First-principles data

DFT (PBEsol) run on HfNbCN (#123) finished: conventional cell volume (4 atoms) = 44.82 Å³, volume per atom = 11.20 Å³
r2SCAN+rVV10 run on GaF2 (#51) finished: conventional cell volume (Z = 4) = 169.0 Å³